Calculated properties

We ran r²SCAN on UCo2Si2 (I4/mmm) (no spin) and found that its B0 is 193 GPa.
We ran GGA-PBE on β-Cu2HgI4 and found that its heat of formation is -0.2 eV/atom.
We ran r²SCAN on Pd2BiSb (P-6m2) and found that its net spin moment is 0.0 μB per atom.
Measurements on unstrained Sn (I41/amd) find a resistivity of 13.1 μΩ cm (single crystal, along c, 298 K) and an electron–phonon coupling constant of 0.72 (tunnelling). Measurements on unstrained Sn (β, I41/amd) find a resistivity of 9.9 μΩ cm (single crystal, in the basal plane, 298 K). When beta-Sn (+4.5% biaxial strain in the (001) plane) is calculated with GGA-PBEsol, the minimum optical phonon frequency ω_min at the Γ point (imaginary modes negative) is 31.18 1/cm, the phonon-induced electrical resistivity parallel to the basal plane at 300 K is 13.06 μΩ·cm, the 300 K lattice-scattering resistivity along c is 15.56 μΩ·cm, the λ is 1.037 and the electron mean free path at 300 K is 6.287 nm.